Computed values

With r²SCAN+rVV10, we obtain for Mn₂VSe₆ [#12] a mean Bader basin volume (Mn) of 10.0 Å³, a mean Bader basin volume (V) of 10.0 Å³ and a mean Bader basin volume (Se) of 27.1 Å³. With r²SCAN+rVV10, we obtain for CaTi8S16 [P-3m1] a mean Bader basin volume (Ca) of 13.8 Å³, a mean Bader basin volume (Ti) of 8.8 Å³ and a mean Bader basin volume (S) of 26.3 Å³. Calculations on La₂CuAg [#26] with DFT-r2SCAN yield a mean Bader basin volume (La) of 26.6 Å³, a mean Bader basin volume (Cu) of 25.1 Å³ and a mean Bader basin volume (Ag) of 28.6 Å³. With DFT-r2SCAN, we obtain for Nb₆RhPt [#200] a mean Bader basin volume (Nb) of 15.4 Å³, a mean Bader basin volume (Rh) of 21.4 Å³ and a mean Bader basin volume (Pt) of 23.3 Å³. Calculations on PtAgAu₂ [#123] with DFT-r2SCAN yield a mean Bader basin volume (Pt) of 16.8 Å³, a mean Bader basin volume (Ag) of 15.5 Å³ and a mean Bader basin volume (Au) of 17.4 Å³. With DFT-r2SCAN, we obtain for Zr₄InGe₇ [#119] a mean Bader basin volume (Zr) of 14.8 Å³, a mean Bader basin volume (In) of 19.9 Å³ and a mean Bader basin volume (Ge) of 20.7 Å³. Calculations on CrIrAl₅ [#123] with DFT-r2SCAN yield a mean Bader basin volume (Cr) of 14.4 Å³, a mean Bader basin volume (Ir) of 38.2 Å³ and a mean Bader basin volume (Al) of 11.8 Å³. With DFT-r2SCAN, we obtain for LaYIr2B2N2 [P4mm] a mean Bader basin volume (La) of 18.3 Å³, a mean Bader basin volume (Y) of 14.1 Å³, a mean Bader basin volume (Ir) of 17.6 Å³, a mean Bader basin volume (B) of 5.0 Å³ and a mean Bader basin volume (N) of 15.6 Å³.